NaCo2Mo2O10H3 (C2/m), (001) surface, ending in O over half a plane of Na and Mo
functional: r2SCAN+U
surface relaxation Δz of the outer O atoms (relative to the slab center, outward positive): -0.01 Å

Nd₃MnAlS₇(10-10) surface (P6₃), terminated by a half-occupied layer of Mn over 2 S
functional: DFT (r2SCAN)
surface relaxation Δz of the outer Mn atoms (relative to the slab center, outward positive): -0.40 Å